At the AM05 level, Sn<sub>3</sub>SiGe<sub>4</sub> (P-43m, #215) shows a unit cell volume of 214.9 Å³ and a number of formula units Z of 1.
At the r2SCAN meta-GGA level, PbRbCl<sub>3</sub> (R-3, #148) shows a conventional cell volume (hexagonal axes, 30 atoms) of 1094 Å³.
At the Stillinger-Weber (force field) level, CdZn<sub>2</sub>S<sub>3</sub> (Cmc2<sub>1</sub>, #36) shows a cell volume V of 512.4 Å³ and a number of atoms in the cell of 24.
According to r2SCAN+rVV10, C<sub>26</sub>H<sub>28</sub>Cl<sub>2</sub>N<sub>4</sub>O<sub>2</sub>RuS<sub>2</sub> (C2, #5) has a cell volume of 1297 Å³, a number of atoms in the cell of 130 and a volume per atom of 9.980 Å³.
At the SevenNet-l3i5 (machine-learned potential) level, Pd2NiSn (P4/mmm) shows a unit cell volume (Z = 1) of 62.20 Å³.
According to r2SCAN meta-GGA, Cu<sub>2</sub>Mn (C2/m, #12) has a cell volume of 445.7 Å³ and a number of atoms in the cell of 36.
According to rVV10, P<sub>4</sub>SeS (P-1, #2) has a cell volume of 281.2 Å³ and a number of formula units Z of 2.
At the DFT (PBEsol) level, Y3Lu2AlO9 (P31m) shows a volume of the unit cell of 191.0 Å³, a number of formula units Z of 1 and a volume per atom of 12.74 Å³.
At the PET-MAD-S 1.6 (machine-learned potential) level, NbWHfC3 (P3m1) shows a unit cell volume of 84.95 Å³ and a number of formula units Z of 1.
According to r2SCAN meta-GGA, Sc2PdSi2 (C2/m) has a conventional cell volume of 345.6 Å³, a number of atoms in the cell of 20 and a volume per atom of 17.28 Å³.
According to DFT (PBEsol), Cu<sub>2</sub>CaAs<sub>2</sub> (P-3m1, #164) has a cell volume of 92.99 Å³ and a number of atoms in the cell of 5.
According to r2SCAN+rVV10, InSeI (R3m, #160) has a cell volume V (hexagonal axes, Z = 3) of 307.3 Å³.